First-principles data

Within derived from r2SCAN and from AFQMC on cohesion (with the RPA's size correction), B4C [Cm] is found to have a cohesive energy by AFQMC per volume of 0.8914 eV/Å³.